Calculated properties

According to HSE06 hybrid DFT, monoclinic TiPuRbBr6 (Cc, #9) has a calculated energy gap of 1.67 eV.
According to r2SCAN+rVV10, P-6m2 WC(10-10) on P42/nmc ZrO2(001) has a shortest distance across the interface of 1.42 Å and an interface dipole Δ of 0.47 eV.
At the r2SCAN meta-GGA level, monoclinic Gd2Si2O7 (C2/m, #12) (at T = 300 K) shows a lattice thermal conductivity along the a axis within a single 100 nm grain of 5.8 W m⁻¹ K⁻¹, a κL ∥ b (within one 100 nm grain) of 2.8 W m⁻¹ K⁻¹ and a c-axis lattice thermal conductivity of a single 100 nm grain of 4.0 W m⁻¹ K⁻¹.
According to r2SCAN meta-GGA, LaPt2Ge2 (P21/c) has a crystallographic density Dx of 11.48 g cm⁻³, an energy above the convex hull of competing phases of -69 meV atom⁻¹, a cohesive energy of the solid of 5.66 eV per atom and a DOS at the Fermi level of 0.38 per eV per atom.
At the MS-B86bl level, PtPdSn4 (P4/mmm) shows a N(E) within ~0.4 eV of EF of 0.367 states/eV per atom.
At the r2SCAN meta-GGA level, LuPb2 (I4/mmm) shows a formation energy per atom of -0.18 eV per atom.
At the r2SCAN meta-GGA level, V3AlC2 (P63/mmc) shows an electron-phonon resistivity at 300 K of 23.0 uOhm cm.
At the r2SCAN + spin-orbit coupling level, Ba5Sb3F (I4/mcm) (remark: The undoped crystal's own electrons and holes change the coefficient by 10 μV/K or more up to 10¹⁸ per cm³ at 900 K, and the second set's often at heavier doping and lower temperature too. Those values hang on the gap, and on giving electrons and holes the same relaxation time. r2SCAN usually makes a gap too narrow. HSE06 gives these bands a gap of 0.95 eV) shows a 600 K thermoelectric power (TEP) without doping of -74 μV/K and a 900 K thermoelectric power (TEP) without doping of -78 μV/K.